DFT results

Calculations on In₈Ir₂Ba (#12) with r2SCAN yield an energy above the hull (EAH) of 108 meV/atom, a cohesive energy of 3.52 eV atom⁻¹, a D(EF) of 0.31 per eV per atom, a bare electronic specific heat coefficient γ of 8.0 mJ/(mol K²), a volumetric mass density of 8.63 g cm⁻³ and a ΔHf (incl. SOC) of -0.296 eV atom⁻¹.
Calculations on Ti₃HfZr₂O₂ (#44) with PBEsol+DMFT yield a linear specific heat coefficient γ of 12.688 mJ/(mol K²).
With PBEsol+DMFT, we obtain for YCuCoGe2 (I-4m2) a linear specific heat coefficient γ of 21.940 mJ/(mol K²).
Calculations on Al₂CuPt₂CoMo₂ (#115) (with the lattice vectors of Ti₂CoPt₂CuAl₂) with PBEsol+DMFT yield a linear specific heat coefficient γ of 62.944 mJ/(mol K²).
With r2SCAN, we obtain for Sc2Ir2GaAl3 (Cm) an energy above the hull (EAH) of 84 meV/atom, a cohesive energy of 5.37 eV atom⁻¹, a D(EF) of 0.55 per eV per atom, a bare electronic specific heat coefficient γ of 10.48 mJ/(mol K²), a volumetric mass density of 7.59 g cm⁻³ and a ΔHf (incl. SOC) of -0.876 eV atom⁻¹.
With r2SCAN, we obtain for V₃PN (#63) an energy above the hull (EAH) of 17 meV/atom, a cohesive energy of 5.49 eV atom⁻¹, a D(EF) of 0.63 per eV per atom, a bare electronic specific heat coefficient γ of 7.45 mJ/(mol K²) and a volumetric mass density of 5.99 g cm⁻³.
With r2SCAN, we obtain for NbPt (Pmma) a lowest Γ-point phonon frequency excluding acoustic modes (imaginary reported as negative) of 84.35 cm-1, an average linear CTE at 300 K of 8.061 ppm/K, a thermodynamic Grüneisen parameter γth at 300 K of 2.394, a heat capacity Cp at 300 K of 49.66 J/(mol K) and an entropy at 298.15 K of 71.96 J/(mol K).
With r2SCAN, we obtain for TiCuIn2 (P4/mmm) an energy above the hull (EAH) of 59 meV/atom, a cohesive energy of 3.48 eV atom⁻¹, a D(EF) of 0.41 per eV per atom, a bare electronic specific heat coefficient γ of 3.92 mJ/(mol K²) and a volumetric mass density of 7.96 g cm⁻³.
With r2SCAN, we obtain for CaYIrGe2 (C2/m) an energy above the hull (EAH) of 18 meV/atom, a cohesive energy of 5.11 eV atom⁻¹, a D(EF) of 0.34 per eV per atom, a bare electronic specific heat coefficient γ of 4.00 mJ/(mol K²), a volumetric mass density of 7.33 g cm⁻³ and a ΔHf (incl. SOC) of -0.890 eV atom⁻¹.
With r²SCAN, quasi-harmonic to first order, at constant pressure, with the electrons' part, if any, we obtain for Nb₂ZnBa₃O₉ (#164) a CP (r²SCAN, T = 300 K) of 314 J/(mol K).
Calculations on U₂PaNiS₅ (#36) with r2SCAN yield an energy above the hull (EAH) of 40 meV/atom, a cohesive energy of 5.76 eV atom⁻¹, a D(EF) of 0.28 per eV per atom, a bare electronic specific heat coefficient γ of 5.85 mJ/(mol K²), a volumetric mass density of 8.30 g cm⁻³ and a ΔHf (incl. SOC) of -1.660 eV atom⁻¹.
Calculations on NaBS₂ (#167) with r2SCAN yield a 50 K vibrational entropy of 15.2 J/(mol K), a 100 K vibrational entropy of 41.6 J/(mol K), a 200 K vibrational entropy of 82.8 J/(mol K), a 298 K vibrational entropy of 112.4 J/(mol K), a 600 K vibrational entropy of 172.8 J/(mol K) and a 1000 K vibrational entropy of 221.6 J/(mol K).
With r2SCAN, we obtain for AlNi₃Zr₂ (#194) an energy above the hull (EAH) of 57 meV/atom, a cohesive energy of 5.34 eV atom⁻¹, a D(EF) of 0.77 per eV per atom, a bare electronic specific heat coefficient γ of 10.86 mJ/(mol K²) and a volumetric mass density of 7.36 g cm⁻³.
With PBEsol, we obtain for Ba2SrSO6 (Fm-3m) a lowest Γ-point phonon frequency excluding acoustic modes (imaginary reported as negative) of 113.6 cm-1, an average high-frequency dielectric constant of 4.194, an average linear CTE at 300 K of 10.66 ppm/K, a thermodynamic Grüneisen parameter γth at 300 K of 1.718, a heat capacity Cp at 300 K of 193.9 J/(mol K) and an entropy at 298.15 K of 214.5 J/(mol K).
Calculations on amorphous Al76Y12Zr12 oxide with r²SCAN+rVV10 (remark: a learned potential made the glass) yield a vibrational entropy at 300 K of 1.79 k_B per atom and a zero-point energy per atom of 84.5 meV/atom.
With r2SCAN, we obtain for ZnAu₃Ca₂Ge₄ (#115) an energy above the hull (EAH) of 63 meV/atom, a cohesive energy of 3.60 eV atom⁻¹, a D(EF) of 0.31 per eV per atom, a bare electronic specific heat coefficient γ of 7.3 mJ/(mol K²), a volumetric mass density of 8.51 g cm⁻³ and a ΔHf (incl. SOC) of -0.474 eV atom⁻¹.